Calculated properties

r2SCAN+rVV10 predicts that the (001) facet of cadmium [I4/mmm, no. 139] (13.1 Å film) has an electronic density of states near the Fermi level (within about 0.2 eV) of 0.430 states/eV per atom.

LDA (VWN) gives rocksalt yttrium monosulfide [Fm$\bar{3}$m, no. 225] (+0.8% biaxial strain in the (001) plane) an electronic density of states near the Fermi level (within about 0.2 eV) of 0.445 states/eV per atom and a Fermi velocity averaged over the Fermi surface of 8.869 10⁵ m/s.

r2SCAN meta-GGA gives LaSe [Fm-3m] (on the lattice of LaS) an electronic density of states near the Fermi level (within about 0.2 eV) of 0.525 states/eV per atom, a Fermi velocity averaged over the Fermi surface of 7.654 10⁵ m/s, a Voigt–Reuss–Hill shear modulus of 40.69 GPa, a polycrystalline Young's modulus (Hill) of 109.3 GPa, an elastic tensor component C$_{11}$ of 285.1 GPa and an elastic tensor component C$_{12}$ of 30.90 GPa.

GGA-PBEsol gives MoCoAgCu [I$\bar{4}$m2, no. 119] (on the lattice of MoCoNiCu) an electronic density of states near the Fermi level (within about 0.2 eV) of 0.825 states/eV per atom, a Fermi velocity averaged over the Fermi surface of 2.445 10⁵ m/s, a maximum atom-resolved spin moment of 0.000 μB, a direction-averaged Drude plasma frequency of 3.676 eV, an intraband plasma energy for polarisation parallel to the basal plane of 4.233 eV and a c-axis Drude plasma frequency of 2.172 eV.

DFT-LDA predicts that Heusler LiAg$_{2}$Sn has an electronic density of states near the Fermi level (within about 0.2 eV) of 0.221 states/eV per atom and a Fermi velocity averaged over the Fermi surface of 12.46 10⁵ m/s.

WC gives V3MoAl2N2 [P3m1] an electronic density of states near the Fermi level (within about 0.2 eV) of 0.702 states/eV per atom.

r2SCAN meta-GGA predicts that Heusler YCu$_{2}$In has an electronic density of states near the Fermi level (within about 0.2 eV) of 0.313 states/eV per atom and a Fermi velocity averaged over the Fermi surface of 7.208 10⁵ m/s.

revPBE gives the (110) facet of ordered Cs$_{0.25}$Rb$_{0.75}$ [Fm$\bar{3}$m, no. 225] (16.0 Å film) an electronic density of states near the Fermi level (within about 0.2 eV) of 0.965 states/eV per atom.

GGA-PBE gives ScRu [Pm$\bar{3}$m, no. 221] (on the lattice of ScAg) an electronic density of states near the Fermi level (within about 0.2 eV) of 1.242 states/eV per atom and a Fermi velocity averaged over the Fermi surface of 4.193 10⁵ m/s.

GGA-PBEsol gives nickeline (nickel arsenide) an electronic density of states near the Fermi level (within about 0.2 eV) of 0.562 states/eV per atom, a Voigt–Reuss–Hill shear modulus of 52.67 GPa, a polycrystalline Young's modulus (Hill) of 141.8 GPa, an elastic tensor component C$_{11}$ of 213.2 GPa, an elastic tensor component C$_{12}$ of 134.2 GPa and an elastic tensor component C$_{13}$ of 112.2 GPa.

GGA-PBE gives Ge$_{2}$SiC [P$\bar{4}$m2, no. 115] an electronic density of states near the Fermi level (within about 0.2 eV) of 0.057 states/eV per atom.

r2SCAN meta-GGA gives BaZn [Pm$\bar{3}$m, no. 221] (on the lattice of BaCd) an electronic density of states near the Fermi level (within about 0.2 eV) of 0.799 states/eV per atom, a Fermi velocity averaged over the Fermi surface of 5.844 10⁵ m/s, a direction-averaged Drude plasma frequency of 4.530 eV and a product of resistivity and electron mean free path, averaged over directions of 15.53 10⁻¹⁶ Ω m².

PBE+D3(BJ) predicts that Be [P63/mmc] (-1.2% uniaxial strain along [0001]) has an electronic density of states near the Fermi level (within about 0.2 eV) of 0.050 states/eV per atom.

WC gives the (11$\bar{2}$0) facet of CoFe [R$\bar{3}$m, no. 166] (7.5 Å film) an electronic density of states near the Fermi level (within about 0.2 eV) of 1.237 states/eV per atom, a near-E$_{F}$ spin polarization of -53.39 % and a maximum atom-resolved spin moment of 2.892 μB.

WC predicts that YAu$_{2}$Tl [Fm$\bar{3}$m, no. 225] (at 0.5 GPa) has an electronic density of states near the Fermi level (within about 0.2 eV) of 0.448 states/eV per atom and a Fermi velocity averaged over the Fermi surface of 8.497 10⁵ m/s.

GGA-PBE predicts that Mg$_{6}$Zn$_{2}$AlN [P4/mmm, no. 123] (remark: doubtful) has an electronic density of states near the Fermi level (within about 0.2 eV) of 0.460 states/eV per atom.